Calculated properties

crystal & space group & system & method & remark & result & expt. \\
\hline
HfI4 & P-1, triclinic & Vac_Hf^{0} defect, supercell of 30 atoms & DFT-PBEsol & doubtful & computed max. energy gap near EF 0.603 eV & - \\
ScNbCo2Sb2 & Pmn21 & neutral Co-on-Sc antisite, 24-atom cell & GW (G₀W₀@r²SCAN) & - & computed max. energy gap near EF 0.807 eV; computed E_gap (HOMO-LUMO) 0.807 eV & - \\
YSc3Al2N6 & C2/m, monoclinic & Vac_N^{0} defect (next to 3 Al, 2 Sc and 1 Y), supercell of 36 atoms & DFT-PBEsol & - & computed max. energy gap near EF 0.346 eV; computed E_gap (HOMO-LUMO) 0.000 eV & - \\
Sn3Ge5SeTe7 & P1 & - & evGW0@r²SCAN & doubtful & computed max. energy gap near EF 0.231 eV; computed E_gap (HOMO-LUMO) 0.231 eV & - \\
In2S2Se & I41md & Po substituting for S, 1 in 16 & vdW-DF-C09 & - & computed max. energy gap near EF 1.526 eV; computed E_gap (HOMO-LUMO) 1.526 eV & - \\
Al2O3 & Pm & N substituting for O (site 8 of 9), 1 in 18 & GW (G₀W₀@r²SCAN) & doubtful & computed max. energy gap near EF 4.231 eV & undoped Al2O3 (α, R-3c): band gap = 8.8 eV (300 K) \\
RhSbSe4 & - & P_Se defect (next to 1 Rh and 2 Sb) in a sheet, 1 out of 24 & HISS & doubtful & computed max. energy gap near EF 0.941 eV & - \\
Sn2Si5Ge7 & P1, triclinic & - & hybrid DFT (HSE06) & - & computed max. energy gap near EF 0.873 eV; computed E_gap (HOMO-LUMO) 0.873 eV & - \\
Cd3Hg3S2Te4 & Pm & - & HISS & - & computed max. energy gap near EF 0.516 eV; computed E_gap (HOMO-LUMO) 0.516 eV & - \\
Ga5AlN6 & C222, orthorhombic & - & vdW-DF3-opt2 & - & computed max. energy gap near EF 1.945 eV; computed E_gap (HOMO-LUMO) 1.945 eV & - \\
LiF2H & P63/mmc, hexagonal & - & ωB97X & - & computed max. energy gap near EF 15.47 eV; computed E_gap (HOMO-LUMO) 15.47 eV & - \\
Ta2VO6 & P42/mnm & Sb substituting for V, 1 in 4 & hybrid DFT (HSE06) & not the ground state; doubtful: the moment doesn't fit the electron count, so bands are partly filled on this k-mesh & computed max. energy gap near EF 1.364 eV; computed E_gap (HOMO-LUMO) 0.000 eV; M_tot per cell 8.75 Bohr magnetons; max. atomic spin moment ms 2.569 Bohr magnetons & - \\
SrCeN2 & R-3m, rhombohedral & - & DD-PBE0 & - & computed max. energy gap near EF 1.947 eV; computed E_gap (HOMO-LUMO) 1.947 eV & - \\
BeTe & F-43m & - & PBEsol+U & - & computed max. energy gap near EF 1.887 eV; computed E_gap (HOMO-LUMO) 1.887 eV & band gap = 2.8 eV \\
Ga8PAs4Sb3 & Cm & neutral Sb-on-As antisite (site 2 of 4), 32-atom cell & CAM-B3LYP+SOC & - & computed max. energy gap near EF 2.966 eV; computed E_gap (HOMO-LUMO) 2.966 eV & - \\
BaPb2I6 & R-3m, rhombohedral & - & HSE06+D3(BJ) & - & computed max. energy gap near EF 2.961 eV; computed E_gap (HOMO-LUMO) 2.961 eV & - \\
Bi4V2O11 & P-1, triclinic & - & DD-RSH-CAM & - & computed max. energy gap near EF 4.385 eV; computed E_gap (HOMO-LUMO) 4.385 eV & - \\
Ga5AlN5As & P3, trigonal & In_Ga defect (site 3 of 3), 6.67% In doping & TASK & - & computed max. energy gap near EF 2.317 eV; computed E_gap (HOMO-LUMO) 2.317 eV & - \\
Ba4GeBr4 & C2/m, monoclinic & - & PBE0-1/3 & - & computed max. energy gap near EF 1.790 eV; computed E_gap (HOMO-LUMO) 1.790 eV & - \\
ZnWO4 & P2/c & Br substituting for O (3-fold site), 1 in 16 & DFT (LDA) & - & computed max. energy gap near EF 2.475 eV; computed E_gap (HOMO-LUMO) 0.031 eV & - \\
Sc3In3Ga2N8 & C2/m, monoclinic & S_N defect (site 5 of 5), 1 out of 24 & hybrid DFT (HSE06) & - & computed max. energy gap near EF 1.861 eV; computed E_gap (HOMO-LUMO) 0.000 eV & - \\
orthorhombic LaTaO4 & - & Ce_Ta defect, 1 out of 4 & hybrid DFT (HSE06) & - & computed max. energy gap near EF 2.270 eV; computed E_gap (HOMO-LUMO) 1.923 eV; M_tot per cell 1 Bohr magnetons; max. atomic spin moment ms 0.488 Bohr magnetons & - \\
Pb4Sn4Se3Te5 & Cm, monoclinic & - & hybrid DFT (HSE06) & - & computed max. energy gap near EF 0.589 eV; computed E_gap (HOMO-LUMO) 0.589 eV & - \\
K4ThO4 & C2/m & - & DFT (r2SCAN) & - & computed max. energy gap near EF 1.703 eV; computed E_gap (HOMO-LUMO) 1.703 eV & - \\
NaPb2O6I & P21/c & S substituting for O (site 3 of 3), 1 in 24 & hybrid DFT (HSE06) & - & computed max. energy gap near EF 3.543 eV; computed E_gap (HOMO-LUMO) 3.543 eV & - \\
Ca2WO5 & C2, monoclinic & Cd_Ca defect, 1 out of 8 & HISS & - & computed max. energy gap near EF 5.785 eV; computed E_gap (HOMO-LUMO) 5.785 eV & - \\
Ga2Al3P3Sb2 & Cm, monoclinic & Si_Sb defect (site 2 of 2), 1 out of 6 & hybrid DFT (HSE06) & - & computed max. energy gap near EF 0.958 eV; computed E_gap (HOMO-LUMO) 0.000 eV & - \\
Li2ClBr & P-4m2, tetragonal & Te_Br defect, 1 out of 8 & DFT (r2SCAN) & - & computed max. energy gap near EF 3.826 eV; computed E_gap (HOMO-LUMO) 0.000 eV & - \\
Ag3TaSe2Te2 & Cmm2, orthorhombic & Vac_Te^{0} defect, supercell of 32 atoms & DFT (LDA) & - & computed max. energy gap near EF 1.245 eV; computed E_gap (HOMO-LUMO) 1.245 eV & - \\
InGa2AlSb4 & P-42m & Sn substituting for Ga, 1 in 8 & DFT (r2SCAN) & - & computed max. energy gap near EF 0.286 eV; computed E_gap (HOMO-LUMO) 0.000 eV & - \\
In2Ga3P5 & C2, monoclinic & Ga_In^{0} defect, supercell of 30 atoms & HSE12 & - & computed max. energy gap near EF 2.365 eV; computed E_gap (HOMO-LUMO) 2.365 eV & Ga0.6In0.4P (alloy, F-43m): band gap = 1.85 eV (approximate, 30-35 nm film made by In ion implantation into GaP(111) and annealing) \\
KH3O2 & P21/c, monoclinic & Cs_K defect, 1 out of 8 & hybrid DFT (HSE06) & - & computed max. energy gap near EF 5.986 eV; computed E_gap (HOMO-LUMO) 5.986 eV & - \\